Calculated properties

According to r2SCAN + SOC, electron carriers in HfZnN<sub>2</sub> (I-42d) has a Seebeck coefficient at 900 K (doping 1e+18 per cm³) of -586 μV/K, a Seebeck coefficient at 900 K (doping 1e+19 per cm³) of -389 μV/K, a Seebeck coefficient at 900 K (doping 1e+20 per cm³) of -203 μV/K and a Seebeck coefficient at 900 K (doping 1e+21 per cm³) of -80 μV/K.

According to r2SCAN+rVV10, AuAgBr<sub>4</sub> (C2/c) has a field gradient Vzz (Ag) of 2.98 ×10²¹ V/m² and a field gradient's asymmetry (Ag) of 0.10.

According to HSE, Zn<sub>2</sub>AuBaSi (I4mm) has a bulk modulus of 64 GPa.

According to r2SCAN+rVV10, C<sub>5</sub>H<sub>9</sub>NO<sub>2</sub> (P2<sub>1</sub>2<sub>1</sub>2<sub>1</sub>) has a formation energy of -0.4 eV per atom.